First-principles data

When L12 Al$_{3}$Sc (Pm$\bar{3}$m) is calculated with DFT (r2SCAN), the Sc 3d PDOS at E$_{F}$ (states/eV/Sc atom) is 0.51 and the Al 3p PDOS at E$_{F}$ (states/eV/Al atom) is 0.17.

We ran DFT (r2SCAN) on Rh$_{13}$Ru$_{3}$ (Amm2) and found that its Ru 4d PDOS at E$_{F}$ (states/eV/Ru atom) is 1.13 and its Rh 4d PDOS at E$_{F}$ (states/eV/Rh atom) is 1.07.

We ran DFT (r2SCAN) on InAu$_{2}$RhBa$_{8}$ (P2/m) and found that its Ba 5d PDOS at E$_{F}$ (states/eV/Ba atom) is 0.76, its Rh 4d PDOS at E$_{F}$ (states/eV/Rh atom) is 0.11, its Au 5d PDOS at E$_{F}$ (states/eV/Au atom) is 0.017, its In 5s PDOS at E$_{F}$ (states/eV/In atom) is 0.097 and its In 5p PDOS at E$_{F}$ (states/eV/In atom) is 1.17.

We ran DFT (r2SCAN) on DyPtIn (P-62m) and found that its Dy 5d PDOS at E$_{F}$ (states/eV/Dy atom) is 1.03, its Pt 5d PDOS at E$_{F}$ (states/eV/Pt atom) is 0.25, its In 5s PDOS at E$_{F}$ (states/eV/In atom) is 0.028 and its In 5p PDOS at E$_{F}$ (states/eV/In atom) is 0.85.

We ran DFT (r2SCAN) on SnGa$_{12}$Y$_{4}$ (Im$\bar{3}$m) and found that its Y 4d PDOS at E$_{F}$ (states/eV/Y atom) is 0.69, its Ga 4s PDOS at E$_{F}$ (states/eV/Ga atom) is 0.075, its Ga 4p PDOS at E$_{F}$ (states/eV/Ga atom) is 0.28, its Sn 5s PDOS at E$_{F}$ (states/eV/Sn atom) is 0.17 and its Sn 5p PDOS at E$_{F}$ (states/eV/Sn atom) is 0.090.

When GaPd$_{5}$Te (P4/mmm) is calculated with DFT (r2SCAN), the Pd 4d PDOS at E$_{F}$ (states/eV/Pd atom) is 0.36, the Ga 4s PDOS at E$_{F}$ (states/eV/Ga atom) is 0.031, the Ga 4p PDOS at E$_{F}$ (states/eV/Ga atom) is 0.43, the Te 5s PDOS at E$_{F}$ (states/eV/Te atom) is 0.10 and the Te 5p PDOS at E$_{F}$ (states/eV/Te atom) is 0.56.

When Al$_{2}$Au$_{4}$Zr (Pnma) is calculated with DFT (r2SCAN), the Zr 4d PDOS at E$_{F}$ (states/eV/Zr atom) is 0.96, the Au 5d PDOS at E$_{F}$ (states/eV/Au atom) is 0.084 and the Al 3p PDOS at E$_{F}$ (states/eV/Al atom) is 0.35.

We ran DFT (r2SCAN) on FeCoIr6 (P4/mmm) and found that its Fe 3d PDOS at E$_{F}$ (states/eV/Fe atom) is 0.45, its Co 3d PDOS at E$_{F}$ (states/eV/Co atom) is 0.60 and its Ir 5d PDOS at E$_{F}$ (states/eV/Ir atom) is 0.77.

We ran r2SCAN+rVV10 on VBa$_{5}$N$_{5}$ (C2/m) and found that its Ba 5d PDOS at E$_{F}$ (states/eV/Ba atom) is 0.038, its V 3d PDOS at E$_{F}$ (states/eV/V atom) is 0.006 and its N 2p PDOS at E$_{F}$ (states/eV/N atom) is 0.15.

When Pt$_{4}$Sr$_{3}$Sb$_{4}$ (Immm) is calculated with r2SCAN+rVV10, the Sr 4d PDOS at E$_{F}$ (states/eV/Sr atom) is 0.17, the Pt 5d PDOS at E$_{F}$ (states/eV/Pt atom) is 0.24, the Sb 5s PDOS at E$_{F}$ (states/eV/Sb atom) is 0.040 and the Sb 5p PDOS at E$_{F}$ (states/eV/Sb atom) is 0.30.

When Bi$_{2}$Pd$_{8}$Mn (Immm) is calculated with DFT (r2SCAN), the Mn 3d PDOS at E$_{F}$ (states/eV/Mn atom) is 0.13, the Pd 4d PDOS at E$_{F}$ (states/eV/Pd atom) is 0.23, the Bi 6s PDOS at E$_{F}$ (states/eV/Bi atom) is 0.089 and the Bi 6p PDOS at E$_{F}$ (states/eV/Bi atom) is 0.39.

When Al$_{9}$Ni$_{2}$La (P6/mmm) is calculated with DFT (r2SCAN), the La 5d PDOS at E$_{F}$ (states/eV/La atom) is 1.24, the La 4f PDOS at E$_{F}$ (states/eV/La atom) is 0.19, the Ni 3d PDOS at E$_{F}$ (states/eV/Ni atom) is 0.35 and the Al 3p PDOS at E$_{F}$ (states/eV/Al atom) is 0.19.